Simulation summary

BaLa₄O₆(130) (Cmcm) | r2SCAN meta-GGA | adsorption energy of whole CH4 in r2SCAN: -0.13 eV